In2NSb in P3m1 was studied in PET-OMAD-S (machine-learned potential) (remark: doubtful: it relaxed to a cell whose proportions differ from the given one's by over 8%), where its unit cell volume equals 264.6 Å³ and its number of atoms in the cell equals 12.
Cr₁₂Pd₃Rh in Fm3̄ was studied in r²SCAN, where its unit cell volume (64 atoms) equals 786.7 Å³.
LaPd₂Au in P4/mmm was studied in LDA, where its unit cell volume (Z = 1) equals 73.59 Å³ and its volume per atom equals 18.40 Å³.
Within WC, MgZnO2 in Cm is found to have a unit cell volume (8 atoms) of 95.79 Å³.
Within PBEsol, Cs4Br3Cl in Im-3m is found to have a unit cell volume of 594.0 Å³, a number of formula units Z of 2 and a volume per atom of 37.12 Å³.
Within PBEsol, La₂AuAl₇ in P4mm is found to have a unit cell volume (Z = 1) of 206.0 Å³.
Ba₂SrMoO₆ in Fm3̄m was studied in PET-MAD-S 1.6+D3(BJ) (machine-learned potential), where its unit cell volume (40 atoms) equals 629.1 Å³.
ordered Cd₀.₂Zn₀.₈Te₀.₂Se₀.₈ in Imm2 was studied in r²SCAN, where its unit cell volume (20 atoms) equals 498.2 Å³ and its volume per atom equals 24.91 Å³.
Within PBEsol, Ti₂CSi MAX phase is found to have a unit cell volume of 100.7 Å³, a number of formula units Z of 2 and a volume per atom of 12.58 Å³.
Within r²SCAN+SOC, Pt₂CuAl₆ in P3̄m1 is found to have a unit cell volume of 150.0 Å³ and a number of atoms in the cell of 9.
KPdH2 in Cmcm was studied in r²SCAN, where its unit cell volume equals 269.3 Å³, its number of formula units Z equals 4 and its volume per atom equals 16.83 Å³.
Ga3Al5P8 in P3m1 was studied in PET-MAD-S 1.6 (machine-learned potential), where its unit cell volume equals 327.6 Å³ and its number of atoms in the cell equals 16.
ordered W₀.₅Mo₀.₅N in Pmm2 was studied in PET-OMat-S (machine-learned potential), where its unit cell volume equals 41.06 Å³ and its number of atoms in the cell equals 4.
silver indium sulfide in P3m1 was studied in PBEsol, where its unit cell volume equals 96.47 Å³ and its number of formula units Z equals 1.
Within r²SCAN+rVV10, Co2PtS3 in P-4m2 is found to have a unit cell volume (Z = 2) of 213.2 Å³ and a volume per atom of 17.77 Å³.
Within r²SCAN+rVV10, KBi2 in C2/m is found to have a unit cell volume of 459.0 Å³, a number of atoms in the cell of 12 and a volume per atom of 38.25 Å³.
Within PBEsol, Mo₁₂NiPtGa₂ in Fm3̄ is found to have a unit cell volume (Z = 4) of 945.4 Å³.
Within r²SCAN, Sn₂Pb₅Si in R3m is found to have a unit cell volume (hexagonal axes, 24 atoms) of 895.1 Å³.
Within r²SCAN, TaNbGe4 in C2/m is found to have a unit cell volume (12 atoms) of 194.0 Å³.
rocksalt lutetium monotelluride in Fm3̄m was studied in r²SCAN, where its unit cell volume equals 218.1 Å³ and its number of atoms in the cell equals 8.
ErCoGa in Pnma was studied in PBE, where its unit cell volume equals 207.1 Å³ and its number of formula units Z equals 4.
Within PBEsol, K2WAgF6 in Fm-3m is found to have a unit cell volume (40 atoms) of 695.3 Å³.
Au2ZnIn2Se4S in Cm was studied in HSE12s+SOC, where its unit cell volume (Z = 2) equals 516.1 Å³ and its volume per atom equals 25.80 Å³.
Within SevenNet-0 (machine-learned potential), In₈N₂AsP₃Sb₂ in C2 is found to have a unit cell volume of 834.7 Å³ and a number of atoms in the cell of 32.
MnCu₂ in I4/mmm was studied in r²SCAN, where its unit cell volume equals 75.24 Å³ and its number of formula units Z equals 2.
Co₃Ga₂In₂ in R3̄m was studied in PBEsol, where its unit cell volume (hexagonal axes, Z = 3) equals 306.3 Å³.
cobalt(II) tetrafluoroborate in C2/c was studied in r²SCAN+U+rVV10, where its unit cell volume (44 atoms) equals 499.4 Å³.
Within optB88-vdW, zinc silicate in Cmmm is found to have a unit cell volume (14 atoms) of 139.4 Å³.
Within WC, ordered Mg₀.₅Zn₀.₅Se in Cmmm is found to have a unit cell volume of 416.8 Å³ and a number of atoms in the cell of 16.
LaLi₅ in F4̄3m was studied in r²SCAN+SOC, where its unit cell volume (24 atoms) equals 566.5 Å³.
Within PET-OMat-S+D3(BJ) (machine-learned potential), fluorite ceria is found to have a unit cell volume of 160.2 Å³ and a number of atoms in the cell of 12.
ZnV2MoO9 in P4/n was studied in r²SCAN, where its unit cell volume equals 366.6 Å³ and its number of formula units Z equals 2.